cadmium pyrophosphate (P-1)
functional: r²SCAN+rVV10
maximum phonon frequency ω_max at the Gamma point (no NAC): 1145 cm^-1
scattering efficiency S of the strongest band at Raman shifts from 120 to 400 cm⁻¹: 17.8 10⁻⁹ per cm and steradian
area of the dominant Raman band in the 120–400 cm⁻¹ window normalised to the whole-spectrum area: 8 %
total Raman scattering efficiency in the 120–400 cm⁻¹ range (excluding LO modes): 72.7 10⁻⁹ per cm and steradian